First-principles data

* AlIn (space group P4/mmm): r2SCAN meta-GGA (remark: doubtful: it includes the strain energy of another functional's geometry) energy of mixing from Al and In in the Fm-3m structure 200.1 meV/atom